Calculated properties

Q: What does MACE-MPA-0 (machine-learned potential) give for rhombohedral Ta3Ti5 in R32, rhombohedral?
A: The unit cell volume (hexagonal axes, Z = 3) is 426.2 Å³ and the volume per atom is 17.76 Å³.

Task: estimate the r2SCAN result for rhombohedral LaO6Sr2Ta in R-3, rhombohedral.
Answer: unit cell volume (hexagonal axes, Z = 3) 458.3 Å³